- SnGe4 (R3m): HSE06 calculated energy band gap 0.0 eV
- CuMn3(PO4)4 (Pm): r2SCAN calculated energy band gap 0.0 eV
- beta-cristobalite SiO2 (I-42d), under biaxial strain of +4.5% in the (110) plane, other dimensions fixed: evGW@r2SCAN calculated energy band gap 9.7 eV [measured: unstrained SiO2 (quartz, P3121): band gap 9.0 eV (approximate)]
- Sc6O6SeS2 (P-31m): HSE06 calculated energy band gap 2.9 eV
- Li2H6PtO6 (P-3), under biaxial strain of -2.25% in the (0001) plane: HSE06+D3 calculated energy band gap 4.6 eV
- BaLa5Cr5TiO18 (P3): HSE06 calculated energy band gap 3.6 eV
- CoCu2Al4 (C2/m): HSE06 calculated energy band gap 0.0 eV
- Na3Cr2P3S12 (P21/c): HSE06 calculated energy band gap 2.9 eV
- MnN2Se2 (P-3m1), under biaxial strain of -3% in the (0001) plane: PBEsol calculated energy band gap 0.0 eV
- C4H8ClLiO2 (P212121): HSE06 calculated energy band gap 7.1 eV
- Cu3PO4 (I-42m): HSE06 calculated energy band gap 1.3 eV
- Mg2Zn6SeSTe6 (Cm): GW (G₀W₀@HSE06) calculated energy band gap 2.7 eV
- InScO3 (R3c): evGW0@PBEsol calculated energy band gap 4.4 eV
- TmNiO3 (Pnma): HSE06 (remark: 4f levels left out) calculated energy band gap 0.1 eV
- CuGaTeS (I212121): HSE06 calculated energy band gap 1.4 eV
- NaSi2N3 (Cmc21): r2SCAN+rVV10 calculated energy band gap 4.9 eV
- K2ZrTiO6 (P2/m), 2 + 2 superlattice: LAK calculated energy band gap 2.1 eV
- C23H14N2 (P21): r2SCAN+rVV10 calculated energy band gap 2.0 eV
- GeV2I6 (C2/m): HSE06 calculated energy band gap 2.7 eV
- Li3AgAu2At6 (P31m): HSE06 calculated energy band gap 1.3 eV
- TlF (P4/nmm): HSE06 calculated energy band gap 3.6 eV
- C13H14N4S (Pc): HSE06 calculated energy band gap 4.2 eV
- La4Bi3Te (P2/c), under biaxial strain of -0.5% in the (100) plane: HSE06 calculated energy band gap 0.0 eV
- Cu4S3O (I-42m): MS1 calculated energy band gap 0.0 eV